{"compound": "tetragonal Sn₂ScTaO₆", "space_group": "P4/mmm", "method": "PBE", "unit-cell volume [Å³]": 135.1, "number of atoms in the cell": 10, "volume per atom [Å³]": 13.51}
{"compound": "orthorhombic TiTaO₄", "space_group": "Cmmm", "method": "MACE-MPA-0 (machine-learned potential)", "unit-cell volume [Å³]": 137.1, "number of formula units Z": 2}
{"compound": "monoclinic AgAlCl₅", "space_group": "C2/m", "method": "r²SCAN+rVV10", "unit-cell volume (Z = 4) [Å³]": 744.8, "volume per atom [Å³]": 26.60}
{"compound": "tetragonal AgInS₂", "space_group": "P4̄m2", "method": "HSE06", "unit-cell volume (4 atoms) [Å³]": 98.85}
{"compound": "tetragonal Sr₂MgHgP₂F₂", "space_group": "P4̄m2", "method": "r²SCAN+rVV10", "unit-cell volume (8 atoms) [Å³]": 156.6}
{"compound": "monoclinic NbW₃Co₃NiGe₄", "space_group": "Pm", "method": "HSE06", "unit-cell volume (12 atoms) [Å³]": 159.6}
{"compound": "KBiPt2O6", "space_group": "C2/m", "method": "r²SCAN+rVV10", "unit-cell volume (20 atoms) [Å³]": 340.4, "volume per atom [Å³]": 17.02}
{"compound": "GaIn4As5", "space_group": "Cm", "method": "PBEsol", "unit-cell volume [Å³]": 540.3, "number of formula units Z": 2}
{"compound": "orthorhombic NaAlF₄", "space_group": "Cmcm", "method": "PET-MAD-S 1.6 (machine-learned potential)", "unit-cell volume [Å³]": 283.5, "number of atoms in the cell": 24}
{"compound": "cinnabar-type HgSe", "space_group": "P3221", "method": "LDA", "unit-cell volume (Z = 3) [Å³]": 145.8}
{"compound": "orthorhombic Ba₅Ga₂As₆", "space_group": "Pbam", "method": "r²SCAN+rVV10", "unit-cell volume [Å³]": 800.8, "number of atoms in the cell": 26}
{"compound": "tetragonal Y₂HfAl₉", "space_group": "P4/mmm", "method": "r2SCAN", "unit-cell volume (Z = 1) [Å³]": 219.2}
{"compound": "C14 HfMn₂", "method": "MS2", "unit-cell volume [Å³]": 171.5, "number of atoms in the cell": 12}
{"compound": "orthorhombic In₂ClBr", "space_group": "Amm2", "method": "PBE", "unit-cell volume [Å³]": 263.1, "number of formula units Z": 2, "volume per atom [Å³]": 32.88}
{"compound": "orthorhombic Ti₃MoN₂", "space_group": "Imm2", "method": "PBE", "unit-cell volume [Å³]": 151.1, "number of formula units Z": 2}
{"compound": "B20 PtAl", "space_group": "P2₁3", "method": "HSE06", "unit-cell volume (Z = 4) [Å³]": 115.6}
{"compound": "orthorhombic HfTa₂C₃", "space_group": "Immm", "method": "PBEsol", "unit-cell volume (12 atoms) [Å³]": 135.7}
{"compound": "orthorhombic Ge₂S₃", "space_group": "Pnma", "method": "r²SCAN+rVV10", "unit-cell volume [Å³]": 414.0, "number of formula units Z": 4}
{"compound": "orthorhombic TiFe₅Co₃", "space_group": "Imm2", "method": "r2SCAN", "remark": "doubtful", "unit-cell volume [Å³]": 214.6, "number of formula units Z": 2}
{"compound": "monoclinic Cu₄Zn₂Sn₂SeS₇", "space_group": "Pm", "method": "PBEsol", "unit-cell volume [Å³]": 316.5, "number of formula units Z": 1}
{"compound": "A15 Ti₃Pd", "method": "HSE06", "unit-cell volume (8 atoms) [Å³]": 127.5}
{"compound": "monoclinic ScZr₅N₄", "space_group": "C2/m", "method": "r2SCAN", "unit-cell volume (20 atoms) [Å³]": 289.8, "volume per atom [Å³]": 14.49}
{"compound": "TiNbMo4", "space_group": "P4/mmm", "method": "PBEsol", "unit-cell volume [Å³]": 93.84, "number of formula units Z": 1, "volume per atom [Å³]": 15.64}
{"compound": "tetragonal In₇P₅As₂", "space_group": "I4̄m2", "method": "PET-OMAD-S (machine-learned potential)", "unit-cell volume [Å³]": 733.2, "number of formula units Z": 2}
{"compound": "Sn3SiO8", "space_group": "C2/m", "method": "MACE-MPA-0+D3(BJ) (machine-learned potential)", "unit-cell volume [Å³]": 266.7, "number of atoms in the cell": 24, "volume per atom [Å³]": 11.11}
{"compound": "monoclinic SrAg₂AlGe", "space_group": "C2", "method": "HSE06", "unit-cell volume [Å³]": 220.1, "number of atoms in the cell": 10}
{"compound": "tetragonal ZnFeGeO₄", "space_group": "P4₁22", "method": "r²SCAN+U", "unit-cell volume [Å³]": 295.4, "number of atoms in the cell": 28}
{"compound": "KIn2F7", "space_group": "Cmmm", "method": "r2SCAN", "unit-cell volume [Å³]": 301.1, "number of formula units Z": 2}
{"compound": "orthorhombic CdSb₂", "space_group": "Pna2₁", "method": "PET-OMat-S (machine-learned potential)", "unit-cell volume [Å³]": 449.8, "number of formula units Z": 4}
{"compound": "rhombohedral NaCuBr₂", "space_group": "R3̄m", "method": "LDA", "unit-cell volume (hexagonal axes) [Å³]": 247.3, "number of atoms in the cell": 12, "volume per atom [Å³]": 20.61}
{"compound": "tetragonal Mo₆IrCu", "space_group": "P4/mmm", "method": "PBEsol", "unit-cell volume (Z = 1) [Å³]": 117.1}
{"compound": "tetragonal Sc₂NbN₃", "space_group": "I4/mmm", "method": "r2SCAN", "unit-cell volume [Å³]": 132.0, "number of atoms in the cell": 12}